Computed values

Pb<sub>2</sub>Na<sub>2</sub>S<sub>3</sub> (No. 15) by r²SCAN+rVV10 -> net moment 0.00 μB/formula unit
AcPdP (P63/mmc) by DFT-r2SCAN -> magnetic moment 0.00 μB/formula unit
HgCuCs<sub>2</sub>F<sub>6</sub> (No. 139) by DFT-r2SCAN -> net magnetic moment 1.0 μB per formula unit
magnesium dimolybdate (No. 14) by r²SCAN+rVV10 -> magnetic moment 0.00 μB/formula unit
AlSiS<sub>3</sub> (No. 12) by r²SCANh -> total magnetic moment per formula unit 0.00 μB
PrKTe<sub>2</sub> (No. 166) by HSEsol (remark: other calculations of this phase find no net moment) -> net magnetic moment per f.u. 2.0 μ_B
CdK<sub>2</sub>O<sub>2</sub> (No. 60) by DFT-r2SCAN -> total spin moment 0.00 μB per formula unit
terbium oxysulfide (No. 164) by DFT-PBEsol (remark: other calculations of this phase find no net moment) -> total magnetic moment 12.0 μB per formula unit
Cs<sub>4</sub>TeO<sub>5</sub> (No. 79) by DFT-r2SCAN -> net moment 0.00 μB/formula unit
OsLi<sub>6</sub>RbO<sub>6</sub> (No. 166) by DFT-r2SCAN -> magnetic moment per formula unit 0.00 μB
RuHfK<sub>2</sub>O<sub>6</sub> (No. 225) by DFT-PBEsol -> total spin moment 0.18 μB per formula unit
PdPBr (No. 63) by DFT-r2SCAN -> total magnetic moment per formula unit 0.00 μB
KLiZnO2 (C2/m) by DFT-r2SCAN -> magnetic moment 0.00 μB per formula unit
ULi<sub>2</sub>NaS<sub>4</sub> (No. 119) by DFT-r2SCAN -> net moment per formula unit 0.00 μB
Co<sub>3</sub>Mn (No. 12) by DFT-PBE (remark: doubtful; another spin order may be lower) -> total magnetic moment 5.96 μB/formula unit
Cs2Co2O5 (P63) by r²SCAN+U -> total magnetic moment 0.00 μB per formula unit
NaAgSc2Se4 (R-3m) by DFT-r2SCAN -> total spin moment per formula unit 0.00 μB
Pb<sub>2</sub>HF<sub>10</sub>P (No. 2) by r²SCAN+rVV10 -> net moment per formula unit 0.00 μB
AlB2-type MnB2 (P6/mmm) by DFT-PBEsol (remark: in its own antiferromagnetic order) -> net magnetic moment 0.00 μB/formula unit
rutile-type manganese(II) fluoride by rev-vdW-DF2 (remark: in its own antiferromagnetic order) -> total spin moment 0.00 μB per formula unit
La<sub>2</sub>GeSe (No. 141) by DFT-r2SCAN -> magnetic moment 0.00 μB per formula unit
AlMn<sub>6</sub>Ge (No. 12) by r²SCAN+rVV10 -> net moment 3.11 μB/formula unit
VLi<sub>2</sub>Na<sub>2</sub>O<sub>4</sub> (No. 63) by DFT-r2SCAN (remark: another spin order may be lower) -> total magnetic moment 1.0 μB per formula unit
AlCdMgBiTe<sub>2</sub> (No. 44) by r²SCAN+rVV10 -> total magnetic moment 0.00 μB per formula unit
Co<sub>2</sub>LiSe<sub>2</sub> (No. 63) by DFT-r2SCAN -> net moment per formula unit 0.00 μB
Cu<sub>2</sub>Li (No. 71) by DFT-r2SCAN -> total magnetic moment per formula unit 0.00 μB
V<sub>2</sub>Sc<sub>4</sub>O<sub>9</sub> (No. 165) by DFT-HSE06 (remark: the magnetic order is undecided) -> magnetic moment 0.00 μB per formula unit
Pb<sub>4</sub>Ru<sub>2</sub>CaSrO<sub>12</sub> (No. 2) by DFT-r2SCAN (remark: another spin order may be lower) -> magnetic moment 4.0 μB/formula unit
Zn<sub>2</sub>Ni<sub>9</sub>Fe (No. 123) by DFT-r2SCAN -> total spin moment 7.82 μB/formula unit
Ti<sub>3</sub>Ge<sub>2</sub> (No. 127) by DFT-PBEsol -> net moment per formula unit 0.00 μB
CdI2-type vanadium(II) chloride (No. 164) by HSEsol (remark: not the ground state) -> net moment 3.0 μB/formula unit
LaTaON2 (Fmmm) by DFT-HSE06 -> total magnetic moment 0.00 μB/formula unit